ThCr2Si2-type NpFe<sub>2</sub>Ge<sub>2</sub> / LDA / unit cell volume: 149.4 Å³ / number of atoms in the cell: 10
Sr<sub>4</sub>Ge<sub>3</sub>N<sub>2</sub> in P2<sub>1</sub>/m / r²SCAN+rVV10 / unit cell volume (18 atoms): 422.6 Å³
Ni<sub>2</sub>Ge (dinickel germanide) in P-62m / PBEsol / unit cell volume (Z = 3): 104.0 Å³
Mo2Si3C5 in R3m / r2SCAN / unit cell volume (hexagonal axes, 30 atoms): 338.3 Å³
La2AsBr2 in C2/m / vdW-DF-cx / unit cell volume (10 atoms): 319.1 Å³
PdB in I4/mmm / PBEsol / unit cell volume: 105.8 Å³ / number of atoms in the cell: 8
HfTiN in Cmmm / PET-MAD-S 1.6 (machine-learned potential) / unit cell volume: 165.6 Å³ / number of formula units Z: 4
La<sub>4</sub>YN<sub>5</sub> in I4/m / r2SCAN / unit cell volume (20 atoms): 357.0 Å³ / volume per atom: 17.85 Å³
GeSnO3 in Amm2 / PBE / unit cell volume: 139.0 Å³ / number of atoms in the cell: 10 / volume per atom: 13.90 Å³
RbSnBr<sub>3</sub> (rubidium tin bromide) in Pm-3m / PET-OMat-S (machine-learned potential) / unit cell volume: 202.9 Å³ / number of formula units Z: 1
WNi<sub>3</sub> in Pm-3n / rev-vdW-DF2 / unit cell volume: 95.41 Å³ / number of formula units Z: 2
RbFeIrAs2 in I-4m2 / r2SCAN / unit cell volume (Z = 2): 219.7 Å³
Zr<sub>2</sub>Ti<sub>2</sub>Hf<sub>3</sub>Si<sub>5</sub> in C2 / PBEsol / unit cell volume (Z = 2): 412.4 Å³
chalcostibite copper antimony disulfide in Pnma / r²SCAN+rVV10 / unit cell volume: 328.6 Å³ / number of formula units Z: 4 / volume per atom: 20.54 Å³
Sc5InYN7 in R3m / PBEsol / unit cell volume (hexagonal axes, 42 atoms): 495.0 Å³
KNaH<sub>2</sub> in P4/mmm / RPBE+D3 / unit cell volume: 80.18 Å³ / number of formula units Z: 1 / volume per atom: 20.05 Å³
NaLiCdTiO4 in I-4 / r2SCAN / unit cell volume (Z = 2): 213.1 Å³ / volume per atom: 13.32 Å³
CeClF<sub>2</sub> in Cmcm / r²SCAN+U / unit cell volume: 292.8 Å³ / number of atoms in the cell: 16 / volume per atom: 18.30 Å³
Zr<sub>6</sub>SnPb in Pm-3 / r2SCAN / unit cell volume: 181.2 Å³ / number of atoms in the cell: 8
perovskite LuGaO<sub>3</sub> / PBEsol / unit cell volume (20 atoms): 212.9 Å³
Fe<sub>7</sub>Si in Fm-3m / r2SCAN / unit cell volume: 379.2 Å³ / number of formula units Z: 4
WRe in Fd-3m / r2SCAN / unit cell volume (Z = 8): 245.4 Å³
TlBa<sub>3</sub>Br<sub>7</sub> in Cmcm / r²SCAN+rVV10 / unit cell volume: 1780 Å³ / number of formula units Z: 4 / volume per atom: 40.46 Å³
Ca<sub>2</sub>FeAlO<sub>6</sub> in P2<sub>1</sub>/c / r2SCAN / unit cell volume: 201.0 Å³ / number of atoms in the cell: 20
ThNCl (thorium nitride chloride) in P4/nmm / PET-MAD-S 1.6 (machine-learned potential) / unit cell volume (6 atoms): 117.2 Å³ / volume per atom: 19.53 Å³
antiperovskite Ti3TlN / r2SCAN / unit cell volume: 74.55 Å³ / number of atoms in the cell: 5
Cr(IO3)3 in P63 / r²SCAN+rVV10 / unit cell volume (Z = 2): 367.6 Å³ / volume per atom: 14.14 Å³
BaZnSbF in P4/nmm / PET-MAD-S 1.6 (machine-learned potential) / unit cell volume: 192.6 Å³ / number of atoms in the cell: 8
magnesium metasilicate ilmenite / rigid-ion Morse (force field) / unit cell volume (hexagonal axes, Z = 6): 277.7 Å³
Zr<sub>3</sub>Re<sub>2</sub>OsSi<sub>2</sub>B in Amm2 / r2SCAN / unit cell volume: 271.4 Å³ / number of atoms in the cell: 18
TaMo<sub>3</sub> in Immm / r²SCAN+D3(BJ)-ATM / unit cell volume: 128.2 Å³ / number of formula units Z: 2 / volume per atom: 16.03 Å³
Sr3GaP3 in Cmce / r2SCAN / unit cell volume (56 atoms): 1499 Å³